Simulation summary

We ran r2SCAN+rVV10 on tetragonal CdCa2N2 (I4/mmm) and found that its volume of the unit cell (10 atoms) is 169.3 Å³. We ran r2SCAN+U on orthorhombic VNiMg14O16 (Pmmm) and found that its unit-cell volume is 298.9 Å³ and its number of atoms in the cell is 32. We ran DFT (PBE) on orthorhombic PbO (Pbcm) and found that its volume of the unit cell is 179.3 Å³, its number of atoms in the cell is 8 and its volume per atom is 22.41 Å³. We ran DFT (PBEsol) on TaMoSi3C5 (R3m) and found that its conventional cell volume (hexagonal axes) is 345.9 Å³ and its number of formula units Z is 3.